DFT results

| compound | symmetry | theory | remark | result |
|---|---|---|---|---|
| TcNa3O5 | P3_121 | r2SCAN + spin-orbit coupling | - | valence spin splitting 2 meV; conduction spin splitting 0.00 meV |
| PbSnSeTe | Pmm2 | HSE06 hybrid DFT | - | formation energy -0.41 eV/atom |
| In2Pd2Ba7 | Cmmm | r2SCAN meta-GGA | elastically unstable | elastic constant (C11) 37.1 GPa; elastic constant (C12) 11.9 GPa; elastic constant (C13) 10.7 GPa; elastic constant (C22) 30.9 GPa; elastic constant (C23) 8.2 GPa; elastic constant (C33) 39.5 GPa |
| Rb2Y4Cu4S9 | C2/m | r2SCAN meta-GGA | - | volume 21.7 Å³/atom |